Simulation summary

C16H20CuN4O6 (P-1) / r2SCAN+rVV10 / Curie–Weiss temperature -0.46 K